Simulation summary

Crystal, Symmetry, Functional, Remark, Coefficient of the T-linear term in the electronic heat capacity [mJ/(mol K²)]
W6NbTa, No. 123, PBEsol+DMFT, "doubtful: the k-mesh, or the interpolation on it, may be too coarse", 7.288